Simulation summary

- cesium copper mercury fluoride (CsCuHgF6) (Imma): r2SCAN Cs-site V_zz -2.60 ×10²¹ V/m², EFG asymmetry parameter η at the Cs site 1, size of the Cs NMR quadrupolar coupling C_Q 0.216 MHz, max. NQR freq. (Cs) 0.041 MHz, Cu-site V_zz 5.78 ×10²¹ V/m², EFG asymmetry parameter η at the Cu site 0.01